DFT (PBE) gives GaTi2C MAX phase [P6_3/mmc, #194] a cell volume V of 110.5 Å³ and a number of formula units Z of 2.

DFT (r2SCAN) predicts that La2Ni8PtSi [Immm] has a volume of the unit cell of 346.9 Å³ and a number of formula units Z of 2.